Q: What does DFT (PBE) give for C4HfNb3 in P-43m, No. 215?
A: The conventional cell volume is 116.4 Å³ and the number of atoms in the cell is 8.

Task: estimate the r2SCAN+U result for K2CuCr2O8·2H2O in P-1, No. 2.
Answer: cell volume (Z = 1) 230.7 Å³

Task: estimate the DFT (PBEsol) result for Au3Yb in Pmmn, No. 59.
Answer: cell volume 151.1 Å³ and number of formula units Z 2

Q: What does DFT (PBEsol) give for C2Pd6Si in P-6, No. 174?
A: The unit cell volume is 112.1 Å³, the number of formula units Z is 1 and the volume per atom is 12.46 Å³.

Q: What does DFT (PBEsol) give for Zr2PdZn in P4/mmm?
A: The cell volume is 71.66 Å³ and the number of atoms in the cell is 4.

Q: What does MACE-MPA-0 (machine-learned potential) give for ordered Ga0.5In0.5N in R-3m, No. 166?
A: The unit cell volume (hexagonal axes, 12 atoms) is 135.6 Å³ and the volume per atom is 11.30 Å³.

Q: What does r2SCAN meta-GGA give for ReB2-type B2W?
A: The conventional cell volume (Z = 2) is 57.30 Å³.

Q: What does DFT (PBE) give for Ag2Al3Ni in P4/mmm, No. 123?
A: The cell volume V (6 atoms) is 90.58 Å³.

Task: estimate the r2SCAN+rVV10 result for HfNbSe3Te in P3m1, No. 156.
Answer: cell volume V (Z = 1) 148.9 Å³

Q: What does r2SCAN+rVV10 give for HgS2Sm4 in Cmcm, No. 63?
A: The volume of the unit cell is 735.6 Å³ and the number of formula units Z is 4.

Task: estimate the PET-OMat-S (machine-learned potential) result for LuP5Y4 in I4/m, No. 87.
Answer: volume of the conventional unit cell 450.0 Å³ and number of atoms in the cell 20

Q: What does r2SCAN+D4 give for Pt7Te2 in R32, No. 155?
A: The volume of the unit cell (hexagonal axes) is 460.4 Å³, the number of atoms in the cell is 27 and the volume per atom is 17.05 Å³.

Q: What does r2SCAN meta-GGA give for CuAu-ordered CuGaS2 in P-4m2?
A: The unit-cell volume is 74.24 Å³ and the number of atoms in the cell is 4.

Q: What does HSE06 hybrid DFT give for Ca3GaN in Pm-3m, No. 221?
A: The cell volume V is 115.6 Å³ and the number of atoms in the cell is 5.

Task: estimate the DFT (PBE) result for FePt2Re in Pmmm, No. 47 (remark: not the ground state).
Answer: volume of the unit cell (4 atoms) 57.92 Å³

Q: What does HSE12s give for Ag2AlBa2 in Immm, No. 71?
A: The conventional cell volume (Z = 2) is 315.1 Å³.